| crystal | space group | method | result |
|---|---|---|---|
| SrMgZn2O4 | I-42m, #121 | r2SCAN | shear modulus 39.1 GPa; Young's modulus 104 GPa; Poisson ratio 0.33; density 5.02 g/cm³; hydrostatic bulk modulus 79.9 GPa; universal anisotropy index 2.4 |
| Ba2GaTiS5 | Cmc21 | r²SCAN+rVV10 | shear modulus 28.0 GPa; Young's modulus 70.8 GPa; Poisson ratio 0.26; density 4.20 g/cm³; hydrostatic bulk modulus 49.4 GPa; universal anisotropy index 0.61 |
| Ca2PbTi2Ta2O12 | P1 | r2SCAN | shear modulus 81 GPa; Young's modulus 204 GPa |
| La4AsSe3 | I4/mmm | r²SCAN+rVV10 | shear modulus 40.0 GPa; Young's modulus 102 GPa; Poisson ratio 0.27; density 6.34 g/cm³; hydrostatic bulk modulus 75.2 GPa; universal anisotropy index 2.1 |
| K2SiS4 | P-1, #2 | r2SCAN | shear modulus 10 GPa; Young's modulus 25 GPa |
| ordered Nd2Te0.5Se2.5 | I-4, #82 | r2SCAN | shear modulus 31 GPa; Young's modulus 79 GPa |
| RuSi64 | P-43m | r2SCAN | shear modulus 66.2 GPa; Young's modulus 162 GPa; Poisson ratio 0.22; density 2.44 g/cm³; hydrostatic bulk modulus 97.5 GPa; universal anisotropy index 0.22 |
| double perovskite Ca2CrWO6 | - | r²SCAN+U | shear modulus 89 GPa; Young's modulus 229 GPa |